{"formula": "Hf0.75Cr0.25N", "sg": "Fm-3m", "case": "random alloy", "xc": "r2SCAN", "ΔH_mix [meV per atom]": 57.6, "Ω (regular solution model) [eV per shared site]": 0.615, "density [g/cm^3]": 12.07, "(V − V_Vegard)/V_Vegard [%]": 1.9}
{"formula": "Ba2Mn0.25Zn0.75ReO6", "sg": "Fm-3m", "case": "random alloy", "xc": "r2SCAN+U", "ΔH_mix [meV per atom]": -0.9, "Ω (regular solution model) [eV per shared site]": -0.045, "total spin moment per atom [μB/atom]": 0.02, "density [g/cm^3]": 7.66, "(V − V_Vegard)/V_Vegard [%]": 0.2}
{"formula": "CaCo₀.₅Ni₁.₅Ge₂", "sg": "I4/mmm, tetragonal", "case": "configurationally random alloy", "xc": "r2SCAN", "ΔH_mix [meV per atom]": -1.8, "Ω (regular solution model) [eV per shared site]": -0.025, "density [g/cm^3]": 6.16, "(V − V_Vegard)/V_Vegard [%]": 0.4}
{"formula": "Y0.208In1.792O3", "sg": "Ia-3", "case": "random alloy", "xc": "r2SCAN", "ΔH_mix [meV per atom]": 12.2, "Ω (regular solution model) [eV per shared site]": 0.326, "density [g/cm^3]": 6.80, "(V − V_Vegard)/V_Vegard [%]": 0.1}
{"formula": "CaSn0.625Zr0.375O3", "sg": "Pnma", "case": "random alloy", "xc": "r2SCAN", "ΔH_mix [meV per atom]": -3.2, "Ω (regular solution model) [eV per shared site]": -0.069, "density [g/cm^3]": 5.19, "(V − V_Vegard)/V_Vegard [%]": 0.1}
{"formula": "Ti₀.₇₅Sc₀.₂₅Pd₂In", "sg": "Fm-3m, cubic", "case": "configurationally random alloy", "xc": "r2SCAN", "ΔH_mix [meV per atom]": -2.5, "Ω (regular solution model) [eV per shared site]": -0.053, "density [g/cm^3]": 9.35, "(V − V_Vegard)/V_Vegard [%]": 0.0}
{"formula": "MgMo0.5Cr0.5O4", "sg": "C2/m", "case": "random alloy", "xc": "r2SCAN", "ΔH_mix [meV per atom]": 4.2, "Ω (regular solution model) [eV per shared site]": 0.101, "density [g/cm^3]": 3.49, "(V − V_Vegard)/V_Vegard [%]": 0.1}